crystal; space group; system; functional; P-wave modulus (AMSET input) [GPa]
triclinic SiAsS; P1̄; -; strained cells' stresses (r²SCAN+rVV10); 44
rhombohedral ZnGaAsS; R3m; -; strained cells' stresses (r²SCAN); 128
rhombohedral ordered ZnSe₀.₈S₀.₂; R3m; -; strained cells' stresses (r²SCAN); 109
tetragonal ZnBe₃Te₄; I4̄2m; temperature: 600, bands: hse06, carriers: electrons, doping: 19; strained cells' stresses (r²SCAN+rVV10); 108
2H-CuScO₂; P6₃/mmc; temperature: 300, bands: hse06, carriers: holes, doping: 19; strained cells' stresses (r²SCAN); 215
tetragonal Ga₄SiSb₂Se; I4̄2m; -; strained cells' stresses (r²SCAN+rVV10); 96
rhombohedral ordered Hg₀.₅Zn₀.₅Te; R3m; temperature: 600, bands: hse06, carriers: holes, doping: 19; strained cells' stresses (r²SCAN); 68
triclinic Bi(N₃)₃; P1̄; -; strained cells' stresses (r²SCAN); 35
ScVO2(TeO3)2; P21/c; -; strained cells' stresses (r²SCAN); 73
orthorhombic ThSnNSeI; Pmmn; temperature: 600, bands: hse06, carriers: holes, doping: 19; strained cells' stresses (r²SCAN+rVV10); 63
rhombohedral Rh₂Sn₃S₃; R3̄; -; strained cells' stresses (r²SCAN); 183